DD-RSH-CAM gives a Be substitutional on B in Sr₂BN₂F in #62 an acceptor ionization energy (-/0) of 1.95 eV and a (-/0) CTL below the CBM of 3.05 eV.
DFT-HSE06 gives a complex of a N monovacancy and an O substitutional on N in beta-Si₃N₄ (remark: O_N–v_N(-2) has rearranged away from the named sites) a (2-/-) CTL above the VBM of 4.21 eV and a (2-/-) CTL below the CBM of 1.56 eV.
r2SCAN+rVV10 with HSE06 band edges gives a C substitutional on P in AgP₁₅ in #2 (lattice site 2i, frac. coords [0.12, 0.65, 0.64]) an acceptor ionization energy (-/0) of 0.60 eV and a (-/0) CTL below the CBM of 1.04 eV.
DD-RSH-CAM predicts that a Zr substitutional on La in Sr₂LaGaO₅ in #69 has a (-/+) CTL above the VBM of 4.96 eV and a (-/+) CTL below the CBM of 1.34 eV.
DFT-HSE06 gives an O monovacancy in SrSiO₃ in #2 (lattice site 2i, frac. coords [0.43, 0.37, 0.4]) (remark: further charges may be stable) a (0/2+) CTL above the VBM of 3.07 eV and a (0/2+) CTL below the CBM of 3.12 eV.
DFT-HSE06 predicts that a Zr substitutional on Bi in Bi₂Se₃ in #12 (lattice site 4i, frac. coords [0.23, 0, 0.7]) has a (0/+) CTL above the VBM of 0.84 eV and a donor ionization energy (0/+) of 0.00 eV.
DFT-HSE06 predicts that the H interstitial in Rb₂TbYO₄ in #164 (remark: 4f levels left out) has a (-/+) CTL above the VBM of 3.66 eV and a (-/+) CTL below the CBM of 1.65 eV.
DFT-r2SCAN predicts that a Si substitutional on O in amorphous La₂₀Al₂₀O₆₀ (avg. over sites) (remark: the same calculation in HSE06 failed its lab check; a learned potential made the glass) has a (2-/2+) CTL above the VBM of 3.27 eV.